Q: What does PBE force theorem, mean field give for Sr2CrRuO6 (space group No. 87) (transition: Curie)?
A: The mean-field T_C from force-theorem exchange parameters is 818 K.